Simulation summary

B2 LuZn [Pm-3m] by r2SCAN -> energy above the convex hull 0.0 meV/atom, cohesive energy (E_coh) 3.28 eV per atom, DOS at EF 0.63 per eV per atom, bare linear specific-heat coefficient γb 2.96 mJ/(mol K²), density ρ 9.63 g cm⁻³
tetragonal Sc2Rh5CuB2 [P4/mbm] by r2SCAN -> energy above the convex hull 0.0 meV/atom, cohesive energy (E_coh) 5.93 eV per atom, DOS at EF 0.50 per eV per atom, bare linear specific-heat coefficient γb 11.9 mJ/(mol K²), density ρ 8.84 g cm⁻³
tetragonal NiRh4Pt4 [I4/mmm] by r2SCAN -> energy above the convex hull 23 meV/atom, cohesive energy (E_coh) 5.50 eV per atom, DOS at EF 1.12 per eV per atom, bare linear specific-heat coefficient γb 23.85 mJ/(mol K²), density ρ 16.21 g cm⁻³, ΔHf (incl. SOC) -0.034 eV per atom
monoclinic NiIrS4 [P2_1/c] by r2SCAN -> energy above the convex hull 73 meV/atom, cohesive energy (E_coh) 4.33 eV per atom, DOS at EF 0.16 per eV per atom, bare linear specific-heat coefficient γb 2.34 mJ/(mol K²), density ρ 6.79 g cm⁻³, ΔHf (incl. SOC) -0.399 eV per atom
hexagonal Ti6Bi2P [P-62m] by r2SCAN -> energy above the convex hull 0.0 meV/atom, cohesive energy (E_coh) 4.56 eV per atom, DOS at EF 0.91 per eV per atom, bare linear specific-heat coefficient γb 19.35 mJ/(mol K²), density ρ 7.46 g cm⁻³, ΔHf (incl. SOC) -0.534 eV per atom
monoclinic Ba3In4Sn7 [C2/m] by r2SCAN -> energy above the convex hull 73 meV/atom, cohesive energy (E_coh) 3.16 eV per atom, DOS at EF 0.36 per eV per atom, bare linear specific-heat coefficient γb 12.0 mJ/(mol K²), density ρ 6.47 g cm⁻³, ΔHf (incl. SOC) -0.410 eV per atom
tetragonal Sr2Au2Bi [P4/mbm] by r2SCAN+rVV10 -> energy above the convex hull 77 meV/atom, cohesive energy (E_coh) 3.61 eV per atom, DOS at EF 0.42 per eV per atom, bare linear specific-heat coefficient γb 5.00 mJ/(mol K²), density ρ 9.23 g cm⁻³, ΔHf (incl. SOC) -0.800 eV per atom
tetragonal CoNi3 [I4/mmm] by r2SCAN -> energy above the convex hull 25 meV/atom, cohesive energy (E_coh) 4.66 eV per atom, DOS at EF 1.17 per eV per atom, bare linear specific-heat coefficient γb 11.00 mJ/(mol K²), density ρ 9.25 g cm⁻³
tetragonal Hf2MoCu [P4/mmm] by r2SCAN -> energy above the convex hull 42 meV/atom, cohesive energy (E_coh) 5.68 eV per atom, DOS at EF 0.84 per eV per atom, bare linear specific-heat coefficient γb 7.88 mJ/(mol K²), density ρ 12.23 g cm⁻³, ΔHf (incl. SOC) -0.126 eV per atom
tetragonal Y5IrAg4 [P4/mmm] by r2SCAN -> energy above the convex hull 23 meV/atom, cohesive energy (E_coh) 4.36 eV per atom, DOS at EF 0.67 per eV per atom, bare linear specific-heat coefficient γb 15.7 mJ/(mol K²), density ρ 7.72 g cm⁻³, ΔHf (incl. SOC) -0.432 eV per atom
hexagonal TiTa2B6 [P6/mmm] by r2SCAN -> energy above the convex hull 19 meV/atom, cohesive energy (E_coh) 7.27 eV per atom, DOS at EF 0.23 per eV per atom, bare linear specific-heat coefficient γb 4.95 mJ/(mol K²), density ρ 9.83 g cm⁻³, ΔHf (incl. SOC) -0.853 eV per atom
tetragonal SrScSi [P4/nmm] by r2SCAN -> energy above the convex hull 47 meV/atom, cohesive energy (E_coh) 4.07 eV per atom, DOS at EF 0.12 per eV per atom, bare linear specific-heat coefficient γb 0.84 mJ/(mol K²), density ρ 3.27 g cm⁻³